Calculated properties

At the r2SCAN+rVV10 level, the Ca-Co-Sn compound CaCoSn (space group P4/nmm) shows a unit-cell volume of 136.8 Å³ and a number of atoms in the cell of 6.
At the r2SCAN level, V2Ni21B6 (space group Fm-3m) shows a volume of the unit cell (Z = 4) of 1105 Å³.